Simulation summary

With r2SCAN, we obtain for FeMn3As4 in P-3m1 a calculated density of 6.35 g/cm3, a formation energy with respect to competing phases of 31 meV per atom, an E_coh per atom of 3.56 eV per atom and a DOS(E_F) of 0.66 per eV per atom.
With r2SCAN+U, we obtain for HfNi3O5 in P2_1/c a calculated density of 7.55 g/cm3 and a formation energy with respect to competing phases of 54 meV per atom.
With r2SCAN+rVV10, we obtain for Rb2CsSb2Cl9 in P-3m1 a calculated density of 3.30 g/cm3, a formation energy with respect to competing phases of 7 meV per atom and an E_coh per atom of 3.09 eV per atom.
Calculations on Al4CoSi in I4/mcm with r2SCAN yield a calculated density of 3.68 g/cm3, a formation energy with respect to competing phases of 78 meV per atom, an E_coh per atom of 4.14 eV per atom and a DOS(E_F) of 0.36 per eV per atom.
With r2SCAN, we obtain for Ni2ScGe in Fm-3m a calculated density of 7.34 g/cm3, a formation energy with respect to competing phases of 120 meV per atom, an E_coh per atom of 4.83 eV per atom and a DOS(E_F) of 0.54 per eV per atom.